First-principles data

We ran DFT (r2SCAN) on Fr3(HSeO4)(SeO4) (Cm) and found that its non-SOC r2SCAN band gap is 4.28 eV.
When C8H10Cl2N6Zn (C2/c) is calculated with DFT (r2SCAN), the non-SOC r2SCAN band gap is 3.11 eV.
We ran DFT (r2SCAN) on In2Sn2Te5 (C2/m) and found that its non-SOC r2SCAN band gap is 0.16 eV.
When FrTlF2 (C2/m) is calculated with DFT (r2SCAN), the non-SOC r2SCAN band gap is 4.09 eV.